DFT results

[r2SCAN+rVV10] Tl5S2I (I4/mcm): mass density = 8.25 g/cm^3, E_coh = 2.90 eV per atom
[r2SCAN+U] KNiF4 (Cmcm): mass density = 3.62 g/cm^3
[rev-vdW-DF2] ordered AsSe0.5S0.5 (P1): mass density = 4.50 g/cm^3
[r2SCAN+rVV10] LuAlCl6 (Pnn2): mass density = 3.68 g/cm^3, signed distance to the hull of all other phases (positive above) = 48 meV per atom, E_coh = 4.22 eV per atom